Calculated properties

Compound	Space group	Functional	Result
CaTeMoO6	P-421m	rev-vdW-DF2	unit-cell volume 258.1 Å³; number of atoms in the cell 18
ScMg2Al	Pmmm	r2SCAN	unit cell volume (4 atoms) 82.04 Å³
PdPtNi3GeSi3	Pm, monoclinic	PET-OMat-S (machine-learned potential)	conventional cell volume 119.5 Å³; number of formula units Z 1
FeB	P-6m2, hexagonal	HSE06	unit-cell volume (Z = 1) 15.64 Å³
CaIr2O5	Pnnm, orthorhombic	r2SCAN	cell volume (Z = 4) 366.1 Å³
Si	Ia-3	r2SCAN	volume of the conventional unit cell 293.3 Å³; number of atoms in the cell 16; volume per atom 18.33 Å³
BaIrTlH6	F-43m	r2SCAN	cell volume V 523.4 Å³; number of atoms in the cell 36
Cu2HgSiSSe3	Cm, monoclinic	PBEsol	unit cell volume (16 atoms) 338.8 Å³
CaMg6In2	P4/mmm, tetragonal	r2SCAN	unit-cell volume (9 atoms) 223.8 Å³; volume per atom 24.87 Å³
ZnCdSiGeO6	R3, rhombohedral	PBEsol	cell volume V (hexagonal axes) 283.8 Å³; number of atoms in the cell 30
B6N5Sb	P-62m, hexagonal	rev-vdW-DF2	unit-cell volume (12 atoms) 131.2 Å³; volume per atom 10.93 Å³
SnSiSe4	I-42m	r2SCAN+rVV10	cell volume 327.8 Å³; number of formula units Z 2; volume per atom 27.32 Å³
Zr36Au17C17PS	Cm, monoclinic	r2SCAN	cell volume 2462 Å³; number of atoms in the cell 144
Rb2Zn3SiP4	C222, orthorhombic	r2SCAN	cell volume V (Z = 2) 450.8 Å³
FrClO4	P42/nmc, tetragonal	r2SCAN	unit cell volume 256.7 Å³; number of atoms in the cell 12
Sr2SbNbO6	I4/m	MACE-MPA-0 (machine-learned potential)	unit cell volume 296.0 Å³; number of atoms in the cell 20